DFT-r2SCAN run on La3Pt2Sn4 (space group C2/m) finished: Pt–Sn nearest-neighbor distance = 2.61 Å, La–Pt nearest-neighbor distance = 3.18 Å